DFT results

crystal & space group & system & theory & result \\
\hline
Sc3CuAl3Si2 & P-62m & - & DFT (r2SCAN) & C11 188 GPa; C12 63.9 GPa; C13 66.3 GPa; C33 192 GPa; C44 95.5 GPa \\
Sr5Br8Cl2 & P4/n & at 300 K & r2SCAN+rVV10 & frequency at 50% cumulative lattice thermal conductivity for 100 nm grains 32 1/cm; frequency at 90% cumulative lattice thermal conductivity for 100 nm grains 105 1/cm \\